With r²SCAN+rVV10, we obtain for Ag2TiBr2F4 [I4/mmm] (no spin) a density of 4.84 g/cm³, a cohesive energy of 4.14 eV/atom and a states at Fermi level of 0.21 per eV per atom. Calculations on dysprosium oxytelluride [I4/mmm] with GGA-PBE yield a density of states within about 0.2 eV of the Fermi level of 2.603 states/eV per atom, a spin polarisation near the Fermi level of -94.57 % and a largest spin moment on one atom of 4.737 μB. With r²SCAN, we obtain for silver perrhenate [Cmcm] a calculated least direct gap of 2.66 eV. In the lab, AlN (2H, P63mc) at ambient pressure shows a = 3.114, c = 4.986 Å and a density of 3.26 g/cm³. With GGA-PBEsol, we obtain for wurtzite AlN [P63mc] (at 15 GPa) a lattice constant a of 3.052 Å, a lattice constant c of 4.857 Å, a density of 3.474 g/cm³, a mean distance to the nearest neighbour of 1.851 Å, a shortest distance from N to its first shell of neighbours of 1.851 Å and a longest distance from N to its first shell of neighbours of 1.864 Å. With a calculation of effective masses (r²SCAN on HSE06+D3's structure, without spin-orbit coupling), we obtain for Sn4Cu3Te2I7 [P3m1] a hole mass in the heaviest direction of 28.89 mₑ, a holes' distance to the next band at their edge of 0.05 eV, an electrons' least distance to the next band, among the states near their edge of 0.25 eV and a holes' least distance to the next band, among the states near their edge of 0.02 eV. With r²SCAN, of the electrons alone, we obtain for KBeBr2Cl [C2/m] a birefringence of 0.064 and a refractive index of 1.642. Experimentally, AgF2 (orthorhombic, Pbca) has an ordered moment of 0.66 μB (for Ag, 4.2 K). With r²SCAN, we obtain for silver(II) fluoride [Cmmm] a largest atomic moment of 0.33 μB, a magnetisation of 0.00 T and a lead of parallel spins over the best other order of -22 meV per magnetic atom. Calculations on Al3Pd2Y [P6/mmm] with r²SCAN yield a highest vibration at Γ, without the longitudinal shift of 457 cm⁻¹, a lowest optical vibration of 130 cm⁻¹ and a frequency of Y in step with its own copies of 135 cm⁻¹. Calculations on MnAgRbO3 [P21/m] with r²SCAN+U yield a density of 5.04 g/cm³ and an energy above competing phases of 42 meV/atom. With B3LYP-D3(BJ), we obtain for SiH2Cl2, 150 °C a saddle energy on oxide of 0.45 eV and a reaction energy on oxide of -0.41 eV. Experiment gives CuOHCl (hexagonal) a density of 3.78 g/cm³. With r²SCAN, we obtain for belloite (CuOHCl) a density of 3.75 g/cm³, an energy above competing phases of -4 meV/atom and a cohesive energy of 3.47 eV/atom. In experiments on LiF (Fm-3m), the band gap is 13.6 eV (direct, at zone centre). With HSE06@PBE, we obtain for wurtzite lithium fluoride [P63mc] a calculated widest gap near the Fermi level of 9.947 eV and a calculated gap between filled and empty levels of 9.947 eV. Calculations on BiRbSe2 [R-3m] (temperature: 300) with Boltzmann equation in PET-MAD, on a structure that the potential relaxed and DFT didn't yield a mean lattice thermal conductivity at 300 K by the Boltzmann equation in a learned potential of 1.21 W/(m K), a lattice thermal conductivity in its best direction at 300 K by the Boltzmann equation in a learned potential of 1.32 W/(m K), a lattice thermal conductivity in its worst direction at 300 K by the Boltzmann equation in a learned potential of 1.00 W/(m K), a ratio of the best direction's lattice thermal conductivity to the worst's at 300 K by the Boltzmann equation in a learned potential of 1.31, a mean lattice thermal conductivity with one isotope of each element at 300 K by the Boltzmann equation in a learned potential of 1.22 W/(m K) and a mean width of the phonons, as a share of their frequency, at 300 K by the Boltzmann equation in a learned potential of 6.9 %. With r²SCAN, we obtain for Ta3Li5S10 [C2/m] (no spin) a volume of 18.5 Å³ per atom. Calculations on TlGdSe2 [R-3m] with r²SCAN yield a largest atomic moment of 6.99 μB, a magnetisation of 0.00 T and a lead of parallel spins over the best other order of -3 meV per magnetic atom. Calculations on MoRuTi2 [P4/mmm] with SevenNet-l3i5 (machine-learned potential) yield a bulk modulus of 189 GPa. In the lab, unstrained SnS2 (P-3m1) shows a bulk modulus of 27.9 GPa. Calculations on 2H-SnS2 [P-3m1] (+0.75% biaxial strain in the (0001) plane) with PBE+D3(BJ) yield a bulk modulus of 35 GPa. With r²SCAN, we obtain for SbNTeO7 [C2] a formation energy of -0.84 eV per atom. Calculations on Ga-doped Si (10^18.9 cm⁻³) grown at 1050 °C with r²SCAN (remark: in holes, at the solubility limit) yield a log10 of the doping limit per cm³ of 20.32. With r²SCAN, we obtain for SiO2 [P6222] (-1% biaxial strain in the (11-20) plane) a strain normal to the (11-20) plane of 1.041 %. With r²SCAN, we obtain for Cu2BiNaO4 [P4/nmm] a spin polarisation of a current along its best direction of 0.0 %, a largest altermagnetic splitting of 0.00 eV, a mean altermagnetic splitting of 0.000 eV and a lead of the best altermagnetic order over the best other of -4.9 meV per magnetic atom. With GGA-PBEsol, we obtain for BN [F-43m] (+2% biaxial strain in the (111) plane, other dimensions held) a mean distance to the nearest neighbour of 1.563 Å, a shortest distance from B to its first shell of neighbours of 1.563 Å and a longest distance from B to its first shell of neighbours of 1.589 Å. With revPBE+D3(BJ), we obtain for InBAlAs3 [Imm2] (remark: doubtful: it includes the strain energy of another functional's geometry) a formation energy of 0.06 eV per atom. Calculations on Hf2TiNbTe2 [P4mm] with r²SCAN+rVV10 yield a density of 9.04 g/cm³, an energy above competing phases of 55 meV/atom, a cohesive energy of 5.55 eV/atom and a states at Fermi level of 0.48 per eV per atom. Calculations on ScInP2O8 [I-4m2] with Boltzmann equation in r²SCAN yield a mean lattice thermal conductivity in r2SCAN at 300 K of 9.5 W/(m K). Calculations on MoTaN2 [P-6m2] with GGA-PBEsol yield a bulk modulus of 365 GPa. Calculations on titanium disulfide [I41/amd] with GGA-PBEsol (remark: doubtful) yield a density of states within about 0.2 eV of the Fermi level of 0.254 states/eV per atom. With r²SCAN+U, we obtain for Li2MgCr2O5 [C2] a magnetic moment of 0.00 μB per atom. With r²SCAN, we obtain for Sn2In2Ba3 [P42/mnm] a calculated band gap of 0.00 eV. Calculations on AuCsTe2 [P4/mbm] with r²SCAN+rVV10 yield a magnetic moment of 0.00 μB per atom. In experiments on TiO2 (brookite, Pbca), the mean surface energy is 1 J/m² (calorimetry). With SevenNet-l3i5 (machine-learned potential), we obtain for the (010) surface of brookite TiO2 [Pbca] (13.9 Å film) a surface energy of 0.80 J/m². With r²SCAN, we obtain for In3Ni [P4/nmm] (no spin) a bulk modulus of 72 GPa.